Calculated properties

CrMn₂Ir₅ [Pbam] by r²SCAN+SOC -> spin magnetization μ₀M 0.23 T
FePt₁₂In₃ [P4/mmm] by r²SCAN+SOC -> spin magnetization μ₀M 0.22 T
VMn2Pd9 [P4/mmm] by r²SCAN+SOC -> spin magnetization μ₀M 0.52 T
HfVTe₄ [P2/m] by r²SCAN+SOC -> spin magnetization μ₀M 0.10 T